R-3m B6As(0001) on P63/mmc GaS(0001)
functional: r2SCAN+rVV10 with HSE06 band edges
valence band offset ΔEv (positive if lower in GaS): -1.83 eV
conduction band offset ΔEc (positive if lower in GaS): -0.71 eV